* SrCu2As2 (I4/mmm): DFT (PBEsol) unit cell volume 184.0 Å³, number of formula units Z 2
* Cs2Ni5Mn2Al2O14 (#2): r2SCAN+U+rVV10 unit cell volume 323.8 Å³, number of formula units Z 1
* In2Ga3As3Bi2 (#160): rMS-RPBEl (remark: doubtful: the cell isn't fully relaxed) unit cell volume (hexagonal axes) 879.2 Å³, number of formula units Z 3
* SrBi2Cr2O7 (#5): PBE+U unit cell volume 373.0 Å³, number of formula units Z 2, volume per atom 15.54 Å³